- Sc3AlN2 (space group P63/mmc): DFT-r2SCAN shear modulus 100 GPa, Young's modulus 241 GPa, Poisson ratio 0.20, density 3.62 g/cm³, hydrostatic bulk modulus 134 GPa, universal anisotropy index 0.03